DFT results

With PET-OMat-S (machine-learned potential), we obtain for Y3ZnNiCuAl3 [P-6, no. 174] a shear modulus (Hill average) of 34.51 GPa, a Young's modulus (Hill average) of 90.28 GPa, an elastic constant C11 of 121.7 GPa, an elastic constant C12 of 40.20 GPa, an elastic constant C13 of 72.11 GPa and an elastic constant C33 of 93.76 GPa.
With r2SCAN, we obtain for Y4Rh2In5 [P2/m, no. 10] a reflectance (450 nm) of 46 %, a reflectance (550 nm) of 56 %, a reflectance (633 nm) of 63 % and a reflectance (650 nm) of 64 %.
Calculations on YTa2Si2 [I4/mmm, no. 139] with r2SCAN yield a mean Bader basin volume (Y) of 15.2 Å³, a mean Bader basin volume (Ta) of 17.6 Å³ and a mean Bader basin volume (Si) of 21.5 Å³.
Calculations on NaYbFeO3 [C2/m, no. 12] with r2SCAN+U yield a states at the Fermi level per eV per atom of its element (Yb 5d) of 0.005, a states at the Fermi level per eV per atom of its element (Yb 4f) of 1.06, a states at the Fermi level per eV per atom of its element (Fe 3d) of 0.90 and a states at the Fermi level per eV per atom of its element (O 2p) of 0.042.
Calculations on Ba2LaNbO6 [R-3] with r2SCAN (remark: without LO-TO splitting) yield a highest zone-center phonon frequency of 765 cm⁻¹.
With r2SCAN, we obtain for MgGaN [P4/nmm] (at 300 K) a cubic forces at classical thermal displacements percent of harmonic of 17, a four phonon percent of heat carrying phonons scattering of 10 and a tunnelling percent of conductivity of 2.
With AM05, we obtain for Zr6Ga2P [P-62m, no. 189] a density of states within about 0.2 eV of the Fermi level of 0.958 states/eV per atom.
With r2SCAN + SOC, we obtain for YMnAlS4 [Imma, no. 74] a magnetic anisotropy energy of 0.030 meV per magnetic atom.